We ran r2SCAN meta-GGA on PaHfO4 [P2/c] and found that its conventional cell volume (12 atoms) is 159.1 Å³ and its volume per atom is 13.26 Å³.